DFT results

RaSr2Cd6As6 (P-31m)
functional: GGA-PBEsol
energy of mixing from RaCd2As2 and SrCd2As2 in the P-3m1 structure: 10.63 meV/atom